Q: What does r2SCAN and HSE06 give for copper niobium oxide (CuNb2O6) in #2?
A: The ω_LO,max is 932 cm⁻¹.